First-principles data

With DFT-r2SCAN, we obtain for Sc7Ru2Te2 (Imm2) a conventional cell volume (Z = 2) of 483.8 Å³ and a volume per atom of 21.99 Å³.